At the r2SCAN+rVV10 level, monoclinic Ba<sub>2</sub>In<sub>2</sub>SnBi<sub>4</sub> (C2/m, #12) shows a bulk modulus B of 31 GPa.
At the r2SCAN meta-GGA level, Mg3AuAl3Ge2 (P-62m) shows a bulk modulus B of 83 GPa.
At the MACE-MPA-0 (machine-learned potential) level, cubic HgRhNiIn (F-43m, #216) shows a bulk modulus B of 131 GPa.
According to r2SCAN meta-GGA, tetragonal Sc<sub>4</sub>Fe<sub>3</sub>Ga<sub>16</sub> (P4/mmm, #123) has a bulk modulus B of 94 GPa.
At the r2SCAN meta-GGA level, monoclinic CoAlB<sub>3</sub>O<sub>7</sub>(OH) (P2<sub>1</sub>/m, #11) shows a bulk modulus B of 234 GPa.
According to r2SCAN meta-GGA, Fe5GaAl4 (P4/mmm) has a bulk modulus B of 141 GPa.
At the r2SCAN meta-GGA level, Zr4InC2Se (P-6m2) shows a bulk modulus B of 140 GPa.
According to r2SCAN meta-GGA, hexagonal Mg<sub>3</sub>PtGa<sub>3</sub>Si<sub>2</sub> (P-62m, #189) has a bulk modulus B of 90 GPa.
According to MACE-MPA-0 (machine-learned potential), TiW2Mn (P4/nmm) has a bulk modulus B of 252 GPa.
At the GGA-PBEsol level, orthorhombic YIrZn (Cmcm, #63) shows a bulk modulus B of 130 GPa.
At the r2SCAN+U level, tetragonal Mg<sub>30</sub>MnCrO<sub>32</sub> (P4/mmm, #123) shows a bulk modulus B of 165 GPa.
At the r2SCAN meta-GGA level, tetragonal LiBiPd<sub>2</sub>O<sub>4</sub> (P4/nmm, #129) shows a bulk modulus B of 84 GPa.